Calculated properties

We ran r2SCAN on TiVSb (space group I4/mmm) (remark: With all its spins parallel, the crystal lies 14 meV per spin above this order in r2SCAN, which is far less than in the model. So its spins don't follow the model, and none of these values can be relied on) and found that its mean sphere-integrated spin moment per V atom is 1.00 μ_B.